Simulation summary

Ba3Sb2P (space group P-62m) / r²SCAN+rVV10 and r²SCAN / centre wavenumber of the strongest Raman band 159 cm-1 / percentage contribution of the strongest mode to the total integrated Raman intensity 90 / Raman efficiency (strongest line) 62000 ×10⁻⁹ per cm per sr / spectrally integrated Raman efficiency (all bands) 69000 ×10⁻⁹ per cm per sr / average electronic contribution to the dielectric constant 8.29
GaAl5P3Sb3 (space group Pmm2), neutral Al vacancy (next to 4 P), 24-atom cell, from the pure elements / GGA-PBEsol (remark: doubtful) / formation energy 4.22 eV
BaNiUS3 (space group Cmcm) / r²SCAN / electron effective mass 2.50 m0
MgSiS3 (space group P2_1/m) / r²SCAN+rVV10 / Si 3p orbital occupancy per atom 2.2 / S 3p orbital occupancy per atom 4.9 / band center ε_3p − E_VBM of occupied S states -2.39 eV
HfRh8 (space group I4/mmm) / r²SCAN / wavelength of the dip in reflectivity 420 nm / reflectance at the dip 62 %
Sr2Al2GeO7 (space group P2_1), 600 K / r²SCAN / phonon frequency below which 50% of the heat is carried 53 cm-1 / phonon frequency below which 90% of the heat is carried 286 cm-1
ordered AlP0.4As0.6 (space group I-4m2), -2% (110) biaxial strain / GFN1-xTB (tight binding) / volume 21.1 Å³ per atom
CuZn(110) coating on β-gallia-type Ga2O3(100) / r²SCAN+rVV10 / separation between the metal and substrate slabs 2.40 angstrom